Calculated properties

HSE06 predicts that NaLiZnO₂ (space group P3m1) has a cell volume V (Z = 1) of 54.33 Å³.

SCAN predicts that rocksalt ScSe has a unit cell volume of 162.8 Å³ and a number of atoms in the cell of 8.

PBEsol predicts that Ca2GeTe4 (space group P21/m) has a unit cell volume of 432.1 Å³ and a number of atoms in the cell of 14.

PBE gives GdGaAl (space group P6₃/mmc) a volume of the conventional unit cell (Z = 4) of 254.9 Å³ and a volume per atom of 21.24 Å³.